First-principles data

When HgZnSeTe (P3m1, #156) is calculated with r2SCAN meta-GGA, the unit cell volume is 115.6 Å³ and the number of formula units Z is 1.
We ran PBE+D3(BJ) on CdBrCl (Cm, #8) and found that its unit cell volume (Z = 6) is 491.1 Å³.
We ran DFT (PBEsol) on Co$_{2}$Ti$_{3}$Al$_{3}$ (P4/mmm, #123) and found that its unit cell volume (8 atoms) is 110.9 Å³.
When HfNb$_{3}$Mo$_{3}$Al (R3, #146) is calculated with DFT (PBEsol), the unit cell volume (hexagonal axes, 24 atoms) is 401.9 Å³ and the volume per atom is 16.74 Å³.
We ran PBEsol+D3(BJ)-ATM on K4TeSe (P4/mmm) and found that its unit cell volume is 228.4 Å³, its number of formula units Z is 1 and its volume per atom is 38.06 Å³.
We ran DFT (PBEsol) on Pb$_{2}$CaNSb (P4/mmm, #123) and found that its unit cell volume is 119.3 Å³ and its number of atoms in the cell is 5.
We ran r2SCAN meta-GGA on Pr$_{3}$OsO$_{7}$ (Cmcm, #63) and found that its unit cell volume is 631.0 Å³, its number of atoms in the cell is 44 and its volume per atom is 14.34 Å³.
We ran DFT-LDA on RbNa$_{4}$CuO$_{2}$Se (P4/mmm, #123) and found that its unit cell volume is 185.7 Å³ and its number of atoms in the cell is 9.
When CO2 (Pbcn) is calculated with HSE06+D3, the unit cell volume is 186.1 Å³ and the number of formula units Z is 4.
When LaZrSi (P4/nmm, #129) is calculated with DFT (PBEsol), the unit cell volume is 143.6 Å³ and the number of atoms in the cell is 6.
We ran SevenNet-l3i5 (machine-learned potential) on GeSb$_{2}$S$_{4}$ (I$\bar{4}$m2, #119) and found that its unit cell volume is 332.6 Å³, its number of formula units Z is 2 and its volume per atom is 23.75 Å³.
We ran N12 on Sc$_{3}$Ni$_{2}$Zn (P4/mmm, #123) and found that its unit cell volume (6 atoms) is 97.48 Å³.